First-principles data

Y3Co4 (Immm) by r2SCAN meta-GGA -> magnetic moment per formula unit 0.00 μB